First-principles data

Within HSE06, CaCu2Sn2 [C2/m] is found to have a unit cell volume (Z = 2) of 215.0 Å³.
Within HSE06, Cu2HgSnS2Te2 [C2] is found to have a conventional cell volume of 411.4 Å³ and a number of atoms in the cell of 16.
Within r2SCAN+U, BiFeIrO6 [P-31c] is found to have a conventional cell volume (Z = 2) of 209.2 Å³.
L12 Ni3Ge [Pm-3m] was studied in rSCAN, where its volume of the unit cell (Z = 1) equals 43.98 Å³ and its volume per atom equals 10.99 Å³.
Within MACE-MPA-0 (machine-learned potential), BiSbSe4 [Cmmm] is found to have a conventional cell volume of 370.4 Å³, a number of atoms in the cell of 12 and a volume per atom of 30.86 Å³.
CdIr2Sn2 [P-3m1] was studied in CHGNet 0.3.0 (machine-learned potential), where its conventional cell volume (5 atoms) equals 101.1 Å³.
CsBi2CuS4 [Cmc2_1] was studied in r2SCAN+rVV10, where its cell volume equals 828.8 Å³, its number of formula units Z equals 4 and its volume per atom equals 25.90 Å³.
ZnGa(CN2)N [P-421m] was studied in r2SCAN+rVV10, where its unit cell volume equals 871.2 Å³ and its number of atoms in the cell equals 72.
Within r²SCAN, ScAlF6 [R-3] is found to have a unit cell volume (hexagonal axes, 24 atoms) of 312.2 Å³.
Within r²SCAN, barium indium oxide (Ba2In2O5) [C2/m] is found to have a conventional cell volume (18 atoms) of 309.0 Å³ and a volume per atom of 17.17 Å³.
Cs2AuBr [P4/mmm] was studied in HSE06, where its volume of the conventional unit cell (4 atoms) equals 167.7 Å³ and its volume per atom equals 41.93 Å³.
Within r²SCAN, CuNpF6 [I4/m] is found to have a volume of the conventional unit cell (Z = 2) of 279.0 Å³.
Within PET-OMat-S (machine-learned potential), YScAl3N5 [Cm] is found to have a unit cell volume of 209.3 Å³, a number of formula units Z of 2 and a volume per atom of 10.46 Å³.
Within r2SCAN+rVV10, Sc2SeSCl2 [Pmm2] is found to have a unit cell volume (6 atoms) of 142.9 Å³.
Within r2SCAN+D4, NbCBr [Pmmn] is found to have a cell volume (Z = 2) of 123.3 Å³.
Cd6Cu [R-3] was studied in AM05 (remark: doubtful: it relaxed to a cell whose proportions differ from the given one's by over 8%), where its unit cell volume (hexagonal axes) equals 409.3 Å³ and its number of formula units Z equals 3.